Calculated properties

Task: estimate the r2SCAN+rVV10 result for rhombohedral P4O6S4 [R3c].
Answer: cell volume V (hexagonal axes) 1629 Å³, number of atoms in the cell 84 and volume per atom 19.39 Å³

Q: What does r²SCAN give for FeB-type ZrSi?
A: The cell volume V (8 atoms) is 141.3 Å³.